When InS (space group P-6m2, hexagonal) is calculated with HSE06 + SOC, the intrinsic σ/τ along the a axis at 900 K is 0.00011 ×10¹⁸ per Ω m s and the ratio of c-axis electrical conductivity to relaxation time at 900 K without doping is 0.00021 ×10¹⁸ per Ω m s.
We ran r2SCAN on CuTa4Te4Se4 (space group F-43m) and found that its asymmetry parameter of the electric field gradient at Te is 0.00, its zz component of the Se electric-field-gradient tensor in its principal axis system is -0.36 ×10²¹ V/m² and its asymmetry parameter of the electric field gradient at Se is 0.00.
When Y8SiTe3Se3 (space group R-3m, rhombohedral) is calculated with r2SCAN+rVV10, the interband imaginary permittivity ε″ at 0.5 eV is 49, the interband imaginary permittivity ε″ at 0.75 eV is 25, the interband imaginary permittivity ε″ at 1 eV is 18, the interband imaginary permittivity ε″ at 1.25 eV is 14, the interband imaginary permittivity ε″ at 1.5 eV is 12 and the interband imaginary permittivity ε″ at 2 eV is 7.5.
We ran HSE06+D3 on beta-CdIn2Se4 (space group I-4, tetragonal) and found that its volume is 27.5 Å³ per atom.
We ran r2SCAN+rVV10 with HSE06 band edges on a Se_In center in BaIn2Se4 (space group Fddd, orthorhombic) (site 32h at 0.09 0.3 0.25, in the growth that favours it most) (remark: further charges may be stable) and found that its energy of formation for net charge +3 with the electron chemical potential at the VBM is 0.16 eV, its energy of formation for net charge +2 with the electron chemical potential at the VBM is 0.30 eV, its energy of formation for net charge +1 with the electron chemical potential at the VBM is 0.45 eV, its energy of formation for net charge 0 with the electron chemical potential at the VBM is 1.47 eV, its energy of formation for net charge -1 with the electron chemical potential at the VBM is 2.68 eV and its energy of formation for net charge -2 with the electron chemical potential at the VBM is 4.97 eV.
We ran r2SCAN on LiErSe2 (space group R-3m, rhombohedral) and found that its volume is 22.6 Å³ per atom.
When Mn9Au31 (space group P4/m, tetragonal) is calculated with r2SCAN, the bulk modulus K is 141 GPa.
We ran PET-MAD-S 1.6 (machine-learned potential) on Ga2InNSb2 (space group Imm2) and found that its lowest optical-branch frequency at the BZ center (negative for an imaginary mode) is 60.75 cm^-1.
When ZrMn2Ga5 (space group I4/mmm, tetragonal) is calculated with r2SCAN, the average Bader volume of Zr is 14.8 Å3, the average Bader volume of Mn is 12.6 Å3 and the average Bader volume of Ga is 16.8 Å3.
We ran r2SCAN+rVV10 on cubic Ti2C(111) covered by orthorhombic Pt2Ge3(100) and found that its work of separation per unit area is 4.43 J/m², its shortest interatomic distance across the interface is 2.54 Å and its contact potential difference is 0.00236 eV.
We ran r2SCAN on LuNiSi3 (space group Cmmm, orthorhombic) and found that its mean imaginary part of the interband dielectric function from 800 to 2500 nm is 21.
We ran r2SCAN on O_i–Y_La in hexagonal La2O3 and found that its pairing energy for Y_La^0 + O_i^0 ⇌ (Y_La–O_i)^0 (energy released on pairing) is 0.25 eV and its pairing energy for Y_La^0 + O_i^-2 ⇌ (Y_La–O_i)^-2 (energy released on pairing) is 0.17 eV.